| Crystal | Space group | Theory | Calculated band gap [eV] | measured |
|---|---|---|---|---|
| ScMo2B6 | R-3m | r²SCAN | 0.00 | - |
| Pd2IrSb | F-43m | r²SCAN | 0.00 | - |
| PbSeO3 (lead selenite) | P41 | HSE06 | 4.31 | PbSeO3 (P21/m): band gap = 3.17 eV |
| Bi2MgTe3I2 | P-3m1 | HSE06 | 1.53 | - |